At the r²SCAN+rVV10 level, I4/mmm Th2N2Te(101) on F-43m AlAs(110) shows a work of separation of 0.64 J/m², a shortest distance across of 1.81 Å and an interface dipole of -1.38 eV.
At the r²SCAN+rVV10 level, antifluorite Rh2P(110) grown on hexagonal AlN(11-20) (remark: this method failed a lab check: work of separation) shows a work of separation of 2.00 J/m².